DFT results

RhTlLi2O4 (space group P2/m); DD-r2SCANH; computed min. direct gap: 2.591 eV
CdHg3Zn4Se8 (space group P3m1); CAM-B3LYP+SOC; computed min. direct gap: 2.872 eV
CdLuPO (space group R-3m); HSE12; computed min. direct gap: 1.529 eV
Al2Ga3InAs6 (space group Pmm2); HSE12; computed min. direct gap: 1.690 eV